- perovskite LaPdO3: r2SCAN E_f -2.15 eV atom⁻¹
- MgAg2Au6 (space group C2/m, No. 12): r2SCAN abs. cross section per particle volume (small sphere in water, 400–700 nm) 31 μm²/μm³, abs. cross section per particle volume (small sphere in water, 700–1350 nm) 1.5 μm²/μm³
- NdBO3 (space group P-1): r2SCAN average electron effective mass 2.80 mₑ
- KMg3AlSi3O10(OH)2 (space group P1, No. 1): r2SCAN calculated direct gap Eg^dir 5.04 eV
- AgPdSn (space group F-43m, No. 216): RPA@r2SCAN E_f -0.19 eV atom⁻¹
- Nb3W (space group Fm-3m, No. 225): r2SCAN electron-phonon resistivity at 300 K 11.2 μΩ·cm
- BaMg3Ga2Ge2O10Cl2 (space group P2_1/m, No. 11): HSE06 E_f -2.28 eV atom⁻¹
- LaCuPb (space group P6_3mc, No. 186), biaxially strained by +0.75% in the (10-10) plane: r2SCAN calculated bandgap 0.00 eV
- Mg4Se3S (space group Pm-3m, No. 221): r2SCAN average electron effective mass 0.33 mₑ
- tin selenohypodiphosphate (Sn2P2Se6) (space group Pc, No. 7): r2SCAN+rVV10 average electron effective mass 0.68 mₑ
- amorphous Zr2Al2O7, N on O's site, mean over sites: HSE06 (remark: this method failed its lab check; a learned potential made the glass) E(1+/0) - E_VBM 2.43 eV, E_CBM - E(1+/0) 2.84 eV, E(0/1-) - E_VBM 1.89 eV, E_CBM - E(0/1-) 3.38 eV, E(1+/1-) - E_VBM 2.16 eV, E_CBM - E(1+/1-) 3.11 eV
- NdYCu2O4 (space group P-3m1): r2SCAN (remark: 4f levels left out) E_above_hull 45 meV per atom, calculated density 5.41 g/cm^3
- Ba2Ge2Te5 (space group Pna2_1, No. 33), (100) facet, outermost layer Te, subsurface Ge and Te: r2SCAN+rVV10 surface relaxation Δz of the outer Te atoms (relative to the slab center, outward positive) 0.16 Å
- SmRhBi (space group Pnma): r2SCAN real part ε1 of the complex permittivity for 633 nm light 6.6, dielectric loss factor ε″ at 633 nm wavelength 13
- Sc4MgRu3 (space group P4/mmm, No. 123): r2SCAN worst-axis resistivity scaling figure of merit ρ0 × λ 20.6 ×10⁻¹⁶ Ω m²
- AgPd(IO3)3 (space group P-1, No. 2): r2SCAN calculated bandgap 1.87 eV
- Bi2Cu(SeO3)4 (space group P2_1/c, No. 14): r2SCAN second-order elastic constant C46 -3.0 GPa
- RaSr4Se5 (space group C2/m, No. 12): r2SCAN+rVV10 E_above_hull 22 meV per atom, cohesive energy 4.63 eV atom⁻¹, calculated density 5.01 g/cm^3, formation energy with SOC -2.338 eV atom⁻¹
- cubic InP(100) grown on tetragonal SnO(001): r2SCAN+rVV10 with HSE06 band edges valence-band offset (film minus the substrate) -0.767 eV, conduction-band offset (film minus the substrate) 0.373 eV
- ScIn3S6 (space group R3), at 600 K: r2SCAN size of cubic forces relative to harmonic forces in per cent for classical thermal motion 27, % of heat-carrying phonon scattering from 4ph processes 13, off-diagonal contribution to lattice thermal conductivity in percent 23
- ScPt2Si (space group Cmcm), electrons: r2SCAN with spin–orbit coupling (remark: The undoped crystal's own electrons and holes change the coefficient by 10 μV/K or more up to 10²¹ per cm³ at 300 K, up to 10²¹ at 600 K and up to 10²¹ at 900 K, and the second set's often at heavier doping and lower temperature too. Those values, of which some even have their sign reversed, hang on the overlap, and on giving electrons and holes the same relaxation time) S (300 K, doping 1e+18 cm⁻³) 4 μV/K, S (300 K, doping 1e+19 cm⁻³) 4 μV/K, S (300 K, doping 1e+20 cm⁻³) 4 μV/K, S (300 K, doping 1e+21 cm⁻³) 3 μV/K
- rock-salt LiF(100)/monoclinic Al2O3(100) stack: r2SCAN+rVV10 work per unit area to separate the interface into two free surfaces 1.41 J/m2, minimum atom–atom distance between film and substrate 1.97 Å, interface dipole potential -1.40 eV
- Sr2CaAg2 (space group P4/mbm, No. 127): r2SCAN strontium 4d density of states at the Fermi energy per eV per strontium atom 0.75, calcium 3d density of states at the Fermi energy per eV per calcium atom 0.76, silver 4d density of states at the Fermi energy per eV per silver atom 0.031
- Mg9In14GeS32 (space group P1, No. 1), (001) facet: r2SCAN (remark: may be polar) surface energy per unit area 0.49 J/m2
- Ti2Pt2InAl (space group P-6m2, No. 187): r2SCAN second-order elastic constant C11 283 GPa, second-order elastic constant C12 161 GPa, second-order elastic constant C13 92.4 GPa, second-order elastic constant C33 212 GPa, second-order elastic constant C44 34.4 GPa
- YCu4Al8 (space group I4/mmm, No. 139): r2SCAN (remark: metallic, and in good metals electrons carry most of the heat) electronic heat conductivity λe at room temperature by the Wiedemann–Franz–Lorenz law 54 W/mK, ratio of bulk modulus to shear modulus 1.57, longitudinal wave velocity 6.64 km s⁻¹, S-wave velocity VS 3.90 km s⁻¹, mean sound speed 4.32 km s⁻¹, Debye temperature TD 522 K, κph,min 1.3 W/mK
- MnTi5S10 (space group P-3m1, No. 164): r2SCAN+rVV10 worst-axis resistivity scaling figure of merit ρ0 × λ 660 ×10⁻¹⁶ Ω m², transport spin polarization -65 %
- L12 NbZn3 (space group Pm-3m): r2SCAN abs. cross section per particle volume (small sphere in water, 400–700 nm) 13 μm²/μm³, abs. cross section per particle volume (small sphere in water, 700–1350 nm) 8.4 μm²/μm³
- Cd2SnSiAs4 (space group I-4, No. 82), Sn vacancy (VSn), in the growth limit that most favours this defect: r2SCAN+rVV10 with HSE06 band edges (remark: further charges may be stable) formation energy (charge +2, Fermi level at VBM) 1.43 eV, formation energy (charge +1, Fermi level at VBM) 1.80 eV, formation energy (charge 0, Fermi level at VBM) 2.02 eV, formation energy (charge -1, Fermi level at VBM) 3.21 eV, formation energy (charge -2, Fermi level at VBM) 4.32 eV, formation energy (charge -3, Fermi level at VBM) 5.00 eV
- Cu2In2Sn (space group C2/c, No. 15): r2SCAN magnitude of the In quadrupole coupling constant 324 MHz, highest-frequency In NQR line 51.4 MHz, electric field gradient Vzz at Sn 12.6 ×10²¹ V/m², asymmetry parameter η of the Sn EFG tensor 0.11
- BaGeS3 (space group P2_1/c, No. 14): r2SCAN with spin–orbit coupling valence-band spin splitting 0.00 meV, valence-band spin-splitting constant 0.00 eV Å, conduction-band spin splitting 0.00 meV, spin-splitting coefficient αCB 0.00 eV Å
- ErNiGe3 (space group Cmmm, No. 65): r2SCAN average volume per atom 17.5 Å³ per atom